Calculated properties

We ran PBE on fcc platinum and found that its unit cell volume is 62.43 Å³, its number of atoms in the cell is 4 and its volume per atom is 15.61 Å³.
When Cu$_{4}$Zn$_{2}$SiGeSe$_{8}$ (Amm2, No. 38) is calculated with PET-OMAD-S+D3(BJ) (machine-learned potential), the cell volume (32 atoms) is 651.3 Å³ and the volume per atom is 20.35 Å³.
When Mn$_{2}$FeGe (F$\bar{4}$3m, No. 216) is calculated with HSE06 (remark: doubtful), the volume of the conventional unit cell is 241.5 Å³, the number of formula units Z is 4 and the volume per atom is 15.09 Å³.
We ran r2SCAN on HfCoSi (Pnma, No. 62) and found that its volume of the conventional unit cell (12 atoms) is 170.0 Å³.
When Pt$_{3}$AuBe$_{2}$ (P4/mmm, No. 123) is calculated with r2SCAN, the conventional cell volume (Z = 1) is 78.12 Å³.
We ran r2SCAN+rVV10 on NaNi$_{2}$P$_{2}$ (P4/mmm, No. 123) and found that its unit cell volume is 67.65 Å³ and its number of atoms in the cell is 5.
When As5N2S8Cl5 (P1) is calculated with r2SCAN+D4, the volume of the conventional unit cell (20 atoms) is 515.6 Å³.
We ran r2SCANh on RbKNb$_{2}$O$_{6}$ (Cm, No. 8) and found that its unit cell volume is 264.6 Å³ and its number of formula units Z is 2.
When RhNi4Al5 (P4/mmm) is calculated with r2SCAN, the cell volume V is 120.6 Å³ and the number of atoms in the cell is 10.
We ran HSE06+D3 on GaTeSiAs (P3m1) and found that its cell volume (4 atoms) is 106.6 Å³ and its volume per atom is 26.65 Å³.
We ran r2SCAN+rVV10 on Cu$_{2}$MgSiS$_{4}$ (I$\bar{4}$2m, No. 121) and found that its unit cell volume is 293.8 Å³ and its number of atoms in the cell is 16.
When HfFeSe (F$\bar{4}$3m, No. 216) is calculated with PBE, the volume of the conventional unit cell is 197.5 Å³ and the number of atoms in the cell is 12.
We ran LDA on β-quartz GeO2 (P6222) and found that its cell volume V (Z = 3) is 144.9 Å³.
We ran r2SCAN on (NO2)2Zr4(NO3)(PO4)2(OH)F10 (P1) and found that its cell volume V (36 atoms) is 621.7 Å³.
We ran PBEsol on PdIn (Pm-3m) and found that its unit cell volume (2 atoms) is 34.27 Å³.
We ran HSE12s on Hf$_{2}$ZrTiN$_{4}$ (Pmmm, No. 47) and found that its unit cell volume is 88.56 Å³ and its number of formula units Z is 1.
When Al$_{35}$SbAs$_{36}$ (P$\bar{3}$m1, No. 164) is calculated with r2SCAN, the cell volume is 1316 Å³, the number of formula units Z is 1 and the volume per atom is 18.28 Å³.
When vanadium trichloride (R$\bar{3}$, No. 148) is calculated with AM05 (remark: it relaxed far from the starting structure), the unit cell volume (hexagonal axes) is 922.1 Å³, the number of atoms in the cell is 24 and the volume per atom is 38.42 Å³.
When RhPdGa (I4mm, No. 107) is calculated with r2SCAN, the unit cell volume is 84.72 Å³ and the number of formula units Z is 2.
We ran PBEsol on Sc7Rh2Se2 (Imm2) and found that its unit cell volume (22 atoms) is 430.8 Å³ and its volume per atom is 19.58 Å³.
When strontium titanium trioxide (R3m, No. 160) is calculated with MACE-MPA-0 (machine-learned potential), the unit-cell volume (hexagonal axes, 15 atoms) is 185.6 Å³.
We ran r2SCAN on InB$_{3}$N$_{4}$ (P3m1, No. 156) and found that its cell volume is 63.87 Å³ and its number of formula units Z is 1.
When ordered Ag$_{2}$Sn$_{0.25}$Ge$_{0.75}$ (P1, No. 1) is calculated with PBEsol, the volume of the conventional unit cell is 210.5 Å³ and the number of atoms in the cell is 12.
When Sc$_{5}$Ge$_{3}$N (P6$_{3}$/mcm, No. 193) is calculated with r2SCAN, the volume of the unit cell (18 atoms) is 316.4 Å³.
When In (Fm-3m) is calculated with PBEsol, the conventional cell volume (4 atoms) is 101.8 Å³.
We ran r2SCAN on MgPt2Te2 (R-3m) and found that its unit-cell volume (hexagonal axes, Z = 3) is 325.1 Å³.
We ran optB86b-vdW on TiCuAl3 (P3m1) and found that its unit cell volume (Z = 1) is 82.56 Å³ and its volume per atom is 16.51 Å³.
When HfZr$_{3}$Co$_{4}$Zn$_{4}$ (Cm, No. 8) is calculated with PET-OMat-S (machine-learned potential), the cell volume is 368.7 Å³ and the number of formula units Z is 2.
We ran MACE-MPA-0 (machine-learned potential) on TaSbS5 (I4mm) and found that its unit-cell volume is 496.6 Å³ and its number of formula units Z is 2.
When Cu$_{2}$SiSe$_{3}$ (Cc, No. 9) is calculated with r2SCAN, the unit-cell volume is 496.1 Å³ and the number of atoms in the cell is 24.
When BiTeOF$_{7}$ (P2$_{1}$, No. 4) is calculated with HSE06, the volume of the unit cell is 412.8 Å³ and the number of atoms in the cell is 20.
We ran LDA on zircon-type scandium orthoarsenate (I4$_{1}$/amd, No. 141) and found that its cell volume (Z = 4) is 268.1 Å³ and its volume per atom is 11.17 Å³.